Formula & Symmetry & System & observed & Theory & Remark & Result \\
\hline
InAlO3 & P63/mmc & - & - & SevenNet-l3i5+D3(BJ) (machine-learned potential) & - & volume per atom 11 Å3/atom \\
rhombohedral NaNCO & R3m, no. 160 & +0.75% biaxial strain parallel to (0001) & - & r2SCAN & - & conduction-band effective mass 0.63 m_0 \\
monoclinic Mo$_{2}$BaO$_{4}$ & P2/c, no. 13 & - & - & r²SCAN+U & - & density 6.02 g/cc \\
cubic Cd$_{4}$Ir$_{4}$Ba$_{3}$ & I$\bar{4}$3m, no. 217 & - & - & r2SCAN & - & density 9.52 g/cc; crystal binding energy relative to isolated atoms 3.77 eV atom⁻¹; total density of states (TDOS) at E$_{F}$ 0.11 per eV per atom \\
trigonal UO$_{3}$ & P$\bar{3}$m1, no. 164 & - & UO3 (α, hexagonal, P-3m1): density 7.3 g/cm³ & r²SCAN+rVV10 & - & density 8.65 g/cc; decomposition energy ΔE$_{d}$ (compound minus competing phases) 122 meV atom⁻¹; crystal binding energy relative to isolated atoms 6.76 eV atom⁻¹ \\
hexagonal Cu$_{2}$OSe & P$\bar{6}$m2, no. 187 & - & - & MACE-MPA-0 (machine-learned potential) & - & frequency of the lowest Γ-point optical mode (negative values denote imaginary frequencies) -191.8 1/cm \\
AlB2P2As & I-4m2 & - & - & PBEsol & - & unit-cell parameter a 3.438 Å; unit-cell parameter c 15.22 Å; density 3.425 g/cc; avg. NN distance r$_{NN}$ 2.082 Å \\
VCrAs₂O₆ & #163 & - & - & r²SCAN+rVV10 & the magnetic order is undecided & net spin moment 0.1 μB per atom \\
NaVO2 & R-3m & - & - & r²SCAN+U+rVV10 & - & computed electronic band gap 1.0 eV \\
hexagonal CuCaN & P6$_{3}$/mmc, no. 194 & - & - & r2SCAN & - & E$_{f}$ -0.3 eV atom⁻¹ \\
orthorhombic Ti$_{2}$LiO$_{4}$ & Imma, no. 74 & - & - & r²SCAN+U & - & density 3.68 g/cc; decomposition energy ΔE$_{d}$ (compound minus competing phases) -1 meV atom⁻¹ \\
tetragonal Bi$_{2}$ZnBa & I4/mmm, no. 139 & - & density 7.98 g/cm³ (SrZnBi2 type, single crystal, X-ray density, X-ray diffraction) & r2SCAN & - & density 7.95 g/cc; decomposition energy ΔE$_{d}$ (compound minus competing phases) 1 meV atom⁻¹; crystal binding energy relative to isolated atoms 2.63 eV atom⁻¹; total density of states (TDOS) at E$_{F}$ 0.15 per eV per atom \\
hexagonal Ga$_{3}$K$_{2}$Se$_{4}$ & P$\bar{6}$m2, no. 187 & - & - & r²SCAN+rVV10 & - & lowest zone-center optical phonon frequency 30 1/cm; ω$_{max}$(Γ) with LO–TO splitting 290 1/cm \\
monoclinic AlCoTh & C2/m, no. 12 & - & - & r2SCAN & - & net spin moment 0.0 μB per atom \\
tetragonal Fe$_{2}$LiP$_{2}$ & I4/mmm, no. 139 & - & - & r2SCAN & the magnetic order is undecided & maximum on-site magnetic moment 0.86 μB; μ_0M_s 0.31 T; magnitude of the spin polarization at the Fermi level 6 %; energy of the lowest non-ferromagnetic order relative to the ferromagnetic state 4 meV per magnetic atom \\
trigonal YCa$_{2}$H$_{7}$ & P$\bar{3}$m1, no. 164 & - & - & r²SCANh & - & E$_{f}$ -0.6 eV atom⁻¹ \\